First-principles data

* Ga2AlSb3 [I-4m2], electrons: HSE06+SOC (S²σ/τ)_max at T = 300 K 19 ×10¹⁰ W/(m K² s), (S²σ/τ)_max at T = 600 K 43 ×10¹⁰ W/(m K² s), (S²σ/τ)_max at T = 900 K 84 ×10¹⁰ W/(m K² s)
* PdCaTeO$_6$ [P-31c], free holes: HSE06+SOC (remark: The holes are so heavy that they may hop rather than move in bands, which the calculation assumes) (S²σ/τ)_max at T = 300 K 13 ×10¹⁰ W/(m K² s), (S²σ/τ)_max at T = 600 K 19 ×10¹⁰ W/(m K² s), (S²σ/τ)_max at T = 900 K 20 ×10¹⁰ W/(m K² s)
* HfAl$_2$O$_5$ [Cmcm], free holes: r²SCAN+SOC (S²σ/τ)_max at T = 300 K 15 ×10¹⁰ W/(m K² s), (S²σ/τ)_max at T = 600 K 28 ×10¹⁰ W/(m K² s), (S²σ/τ)_max at T = 900 K 34 ×10¹⁰ W/(m K² s)
* BeCN$_2$ [I-42d], electron carriers: r²SCAN+SOC maximum S²σ/τ at 300 K for abs(S) ≥ 100 μV/K 8.4 ×10¹⁰ W/(m K² s)
* Zn2Si2As3P [C2], holes: r²SCAN+SOC maximum S²σ/τ at 300 K for abs(S) ≥ 100 μV/K 9.1 ×10¹⁰ W/(m K² s), maximum S²σ/τ at 600 K for abs(S) ≥ 100 μV/K 39 ×10¹⁰ W/(m K² s)
* W$_2$Zn$_2$SrBa$_3$O$_{12}$ [R3m], electron carriers: r²SCAN+SOC (S²σ/τ)_max at T = 300 K 17 ×10¹⁰ W/(m K² s), (S²σ/τ)_max at T = 600 K 26 ×10¹⁰ W/(m K² s), (S²σ/τ)_max at T = 900 K 27 ×10¹⁰ W/(m K² s)
* chalcopyrite InAlAs2 [I-42d], electrons: r²SCAN+SOC maximum S²σ/τ at 300 K for abs(S) ≥ 100 μV/K 1.2 ×10¹⁰ W/(m K² s)
* lithium tetrafluoroaurate (LiAuF$_4$) [C2/c], electron carriers: r²SCAN+SOC (S²σ/τ)_max at T = 300 K 25 ×10¹⁰ W/(m K² s), (S²σ/τ)_max at T = 600 K 31 ×10¹⁰ W/(m K² s), (S²σ/τ)_max at T = 900 K 30 ×10¹⁰ W/(m K² s)
* dithallium triselenide (Tl$_2$Se$_3$) [C2/c], electron carriers: HSE06+SOC maximum S²σ/τ at 300 K for abs(S) ≥ 100 μV/K 8.7 ×10¹⁰ W/(m K² s), maximum S²σ/τ at 600 K for abs(S) ≥ 100 μV/K 37 ×10¹⁰ W/(m K² s)
* lead sulphide (PbS) [Pnma], electron carriers: HSE06+SOC maximum S²σ/τ at 300 K for abs(S) ≥ 100 μV/K 8.8 ×10¹⁰ W/(m K² s), maximum S²σ/τ at 600 K for abs(S) ≥ 100 μV/K 50 ×10¹⁰ W/(m K² s)
* Nb<sub>2</sub>FePdSn<sub>2</sub> [I-42d, No. 122], CB electrons: HSE06+SOC maximum S²σ/τ at 600 K for abs(S) ≥ 100 μV/K 24 ×10¹⁰ W/(m K² s)
* SrY2O4 [Cmcm], electrons: HSE06+SOC (S²σ/τ)_max at T = 300 K 4.1 ×10¹⁰ W/(m K² s), (S²σ/τ)_max at T = 600 K 11 ×10¹⁰ W/(m K² s), (S²σ/τ)_max at T = 900 K 20 ×10¹⁰ W/(m K² s)
* SrBaTe$_4$ [P4/nbm], free holes: r²SCAN+SOC (remark: The undoped crystal's own electrons and holes change the coefficient by 10 μV/K or more up to 10¹⁸ per cm³ at 600 K and up to 10¹⁹ at 900 K, and the second set's often at heavier doping and lower temperature too. Those values hang on the gap, and on giving electrons and holes the same relaxation time. r2SCAN usually makes a gap too narrow. HSE06 gives these bands a gap of 0.94 eV) (S²σ/τ)_max at T = 300 K 3.8 ×10¹⁰ W/(m K² s), (S²σ/τ)_max at T = 600 K 10 ×10¹⁰ W/(m K² s), (S²σ/τ)_max at T = 900 K 19 ×10¹⁰ W/(m K² s)
* MgCaS$_2$ [R-3m], electron carriers: r²SCAN+SOC (S²σ/τ)_max at T = 300 K 11 ×10¹⁰ W/(m K² s), (S²σ/τ)_max at T = 600 K 30 ×10¹⁰ W/(m K² s), (S²σ/τ)_max at T = 900 K 53 ×10¹⁰ W/(m K² s)
* Ge5TeSe4 [C2/m], electrons: HSE06+SOC maximum S²σ/τ at 300 K for abs(S) ≥ 100 μV/K 17 ×10¹⁰ W/(m K² s)
* Be$_3$ZnSe$_4$ [P-43m], electron carriers: HSE06+SOC (S²σ/τ)_max at T = 300 K 9.5 ×10¹⁰ W/(m K² s), (S²σ/τ)_max at T = 600 K 26 ×10¹⁰ W/(m K² s), (S²σ/τ)_max at T = 900 K 46 ×10¹⁰ W/(m K² s)